Within DFT (r2SCAN), FeNi2ZnC (#123) is found to have a field gradient Vzz (Zn) of 1.58 ×10²¹ V/m², a field gradient's asymmetry (Zn) of 0.00, a quadrupole coupling size (Zn) of 4.66 MHz, a highest NQR line (Zn) of 1.40 MHz, a field gradient Vzz (C) of -0.37 ×10²¹ V/m² and a field gradient's asymmetry (C) of 0.00.
Pd at an interstitial site in rock-salt magnesia was studied in r2SCAN with HSE06 band edges, where its transition level above valence band (+3/+2) equals 0.49 eV, its transition level below conduction band (+3/+2) equals 6.05 eV, its transition level above valence band (+2/+1) equals 2.17 eV, its transition level below conduction band (+2/+1) equals 4.37 eV, its transition level above valence band (+1/0) equals 3.12 eV and its transition level below conduction band (+1/0) equals 3.42 eV.
ErPtBi (#216) was studied in optB86b-vdW+U, where its density of states within about 0.2 eV of the Fermi level equals 0.735 states/eV per atom, its mean Fermi velocity equals 0.452 10⁵ m/s, its spin polarisation near the Fermi level equals -92.25 % and its largest spin moment on one atom equals 3.003 μB.
The (10-11) surface of DyOs2 (P63/mmc) (ending in half a plane of Os over DyOs) was studied in DFT (r2SCAN), where its outer atoms move out from slab middle (Os) equals -0.34 Å.
Within vdW-DF2, SnMo2S5Te (P3m1) is found to have a computed band gap of 0.00 eV.
Within r2SCAN+rVV10, C2/m CuAl(10-1) on Im-3m Ta(111) is found to have a work of separation of 4.49 J/m², a shortest distance across of 2.56 Å and a contact potential of 0.39 eV.
Au4InBiSb2 (I4/mmm) was studied in DFT (r2SCAN), where its bulk modulus equals 84 GPa.
Within DD-r2SCANH, 2H-WS2 (P63/mmc) (+1.5% uniaxial strain along [11-20]) is found to have a computed band gap of 1.48 eV. Experimentally, unstrained WS2 (P63/mmc) has a band gap of 1.35 eV (indirect, bulk).
Within r2SCAN+rVV10, orthorhombic FeP2 (101)/cubic GaP (100) is found to have a work of separation of 1.82 J/m², a shortest distance across of 2.27 Å and an interface dipole of 0.660 eV.
Within r2SCAN+rVV10, C13H20N2O5 (#15) is found to have a computed band gap of 3.30 eV.
HfC deposited on c-BN (001) was studied in r2SCAN with HSE06 band edges (remark: this method failed its lab check), where its electron barrier equals 3.00 eV and its hole barrier equals 2.78 eV.
ZnMn2WN4 (#111) was studied in hybrid DFT (HSE06), where its volume equals 12.7 Å³/atom.